Computed values

BaYAgSe3 [Cmcm] was studied in r2SCAN meta-GGA (remark: no self-trapped carrier was found), where its energy gain upon hole self-trapping equals 0.00 eV.

Within r2SCAN+rVV10, Na7AgSi8O8N8 [P1] is found to have an energy gain upon hole self-trapping of 0.87 eV and a separation between the STH level and the top of the valence band of 2.01 eV.